Simulation summary

1. RaPb3 (P63/mmc): PBEsol density 10.17 g/cm³, states at Fermi level 0.51 per eV per atom